{"compound": "Rb₃Cr₂SnBr₉", "space_group": "P-3m1", "method": "r2SCAN+U+rVV10", "plasma frequency [eV]": 1.41, "rms Fermi velocity [×10⁵ m/s]": 4.83, "resistivity times mean free path [×10⁻¹⁶ Ω m²]": 126, "lowest plasma frequency [eV]": 1.22, "highest plasma frequency [eV]": 1.49, "resistivity times mean free path along best axis [×10⁻¹⁶ Ω m²]": 113}
{"compound": "CrFeRu₂", "space_group": "P4/mmm", "method": "DFT (r2SCAN)", "plasma frequency [eV]": 6.39, "rms Fermi velocity [×10⁵ m/s]": 4.67, "resistivity times mean free path [×10⁻¹⁶ Ω m²]": 6.16, "lowest plasma frequency [eV]": 5.94, "highest plasma frequency [eV]": 6.61, "resistivity times mean free path along best axis [×10⁻¹⁶ Ω m²]": 5.77}
{"compound": "Ti₄Zn₃", "space_group": "P6/mmm", "method": "DFT (r2SCAN)", "plasma frequency [eV]": 4.27, "rms Fermi velocity [×10⁵ m/s]": 3.56, "resistivity times mean free path [×10⁻¹⁶ Ω m²]": 10.4, "lowest plasma frequency [eV]": 3.86, "highest plasma frequency [eV]": 4.98, "resistivity times mean free path along best axis [×10⁻¹⁶ Ω m²]": 7.26}
{"compound": "La8CoIr3", "space_group": "R-3m", "method": "r2SCAN+rVV10", "plasma frequency [eV]": 3.23, "rms Fermi velocity [×10⁵ m/s]": 3.59, "resistivity times mean free path [×10⁻¹⁶ Ω m²]": 18.7, "lowest plasma frequency [eV]": 2.91, "highest plasma frequency [eV]": 3.38, "resistivity times mean free path along best axis [×10⁻¹⁶ Ω m²]": 17.2}
{"compound": "ScNi₉Sn₂", "space_group": "P4/mmm", "method": "DFT (r2SCAN)", "plasma frequency [eV]": 2.56, "rms Fermi velocity [×10⁵ m/s]": 2.29, "resistivity times mean free path [×10⁻¹⁶ Ω m²]": 20.8, "lowest plasma frequency [eV]": 2.21, "highest plasma frequency [eV]": 2.71, "resistivity times mean free path along best axis [×10⁻¹⁶ Ω m²]": 18.2}
{"compound": "La3Ge4", "space_group": "Immm", "method": "DFT (r2SCAN)", "plasma frequency [eV]": 2.86, "rms Fermi velocity [×10⁵ m/s]": 4.11, "resistivity times mean free path [×10⁻¹⁶ Ω m²]": 27.2, "lowest plasma frequency [eV]": 2.21, "highest plasma frequency [eV]": 3.75, "resistivity times mean free path along best axis [×10⁻¹⁶ Ω m²]": 15.5}
{"compound": "Sc₄Mo₂Ga₃C₃", "space_group": "C2/c", "method": "DFT (r2SCAN)", "plasma frequency [eV]": 2.91, "rms Fermi velocity [×10⁵ m/s]": 3.64, "resistivity times mean free path [×10⁻¹⁶ Ω m²]": 22.8, "lowest plasma frequency [eV]": 1.62, "highest plasma frequency [eV]": 3.38, "resistivity times mean free path along best axis [×10⁻¹⁶ Ω m²]": 17.3}
{"compound": "ScCoAl", "space_group": "Amm2", "method": "DFT (r2SCAN)", "plasma frequency [eV]": 1.69, "rms Fermi velocity [×10⁵ m/s]": 1.72, "resistivity times mean free path [×10⁻¹⁶ Ω m²]": 32.7, "lowest plasma frequency [eV]": 1.23, "highest plasma frequency [eV]": 1.88, "resistivity times mean free path along best axis [×10⁻¹⁶ Ω m²]": 24.8}
{"compound": "La₈IrPt₂", "space_group": "C2/m", "method": "DFT (r2SCAN)", "plasma frequency [eV]": 2.15, "rms Fermi velocity [×10⁵ m/s]": 2.56, "resistivity times mean free path [×10⁻¹⁶ Ω m²]": 29.1, "lowest plasma frequency [eV]": 2.07, "highest plasma frequency [eV]": 2.19, "resistivity times mean free path along best axis [×10⁻¹⁶ Ω m²]": 27.7}
{"compound": "SrAu9In2", "space_group": "R-3m", "method": "DFT (r2SCAN)", "plasma frequency [eV]": 4.44, "rms Fermi velocity [×10⁵ m/s]": 6.73, "resistivity times mean free path [×10⁻¹⁶ Ω m²]": 18.4, "lowest plasma frequency [eV]": 4.14, "highest plasma frequency [eV]": 5.01, "resistivity times mean free path along best axis [×10⁻¹⁶ Ω m²]": 15.5}
{"compound": "HfZrFeNi", "space_group": "F-43m", "method": "DFT (r2SCAN)", "plasma frequency [eV]": 4.18, "rms Fermi velocity [×10⁵ m/s]": 3.35, "resistivity times mean free path [×10⁻¹⁶ Ω m²]": 10.6, "spin polarisation of current [%]": 35}
{"compound": "Ta₅Ru₆Ga", "space_group": "Immm", "method": "DFT (r2SCAN)", "plasma frequency [eV]": 3.67, "rms Fermi velocity [×10⁵ m/s]": 3.21, "resistivity times mean free path [×10⁻¹⁶ Ω m²]": 13.0, "lowest plasma frequency [eV]": 2.34, "highest plasma frequency [eV]": 4.54, "resistivity times mean free path along best axis [×10⁻¹⁶ Ω m²]": 8.99}